{"compound": "Al", "space_group": "Im-3m", "method": "revPBE+D3(BJ)", "volume of the conventional unit cell [Å³]": 30.69, "number of atoms in the cell": 2}
{"compound": "rhombohedral Al3B2NP4", "space_group": "R3m", "method": "PBEsol", "cell volume (hexagonal axes) [Å³]": 436.8, "number of atoms in the cell": 30, "volume per atom [Å³]": 14.56}
{"compound": "tetragonal lanthanum silicide (La5Si3)", "space_group": "I4/mcm", "method": "revPBE", "cell volume V (32 atoms) [Å³]": 914.2}
{"compound": "rutile vanadium(IV) oxide", "space_group": "P42/mnm", "method": "PET-OMat-S (machine-learned potential)", "remark": "doubtful: it relaxed to a cell whose proportions differ from the given one's by over 8%", "unit cell volume [Å³]": 61.81, "number of atoms in the cell": 6, "volume per atom [Å³]": 10.30}
{"compound": "tetragonal CuIn3Sb2Te2", "space_group": "P-4m2", "method": "r2SCAN", "unit-cell volume (8 atoms) [Å³]": 262.2}
{"compound": "Rb5YO4", "space_group": "Pbca", "method": "r2SCAN", "cell volume (80 atoms) [Å³]": 1986}
{"compound": "tetragonal lead strontium niobium oxide (PbSrNb2O6)", "space_group": "P4/mmm", "method": "r2SCAN", "cell volume (Z = 1) [Å³]": 132.7}
{"compound": "orthorhombic Co3RhFe2Ga2 intermetallic", "space_group": "Fmmm", "method": "PBEsol", "unit cell volume (Z = 4) [Å³]": 378.1, "volume per atom [Å³]": 11.82}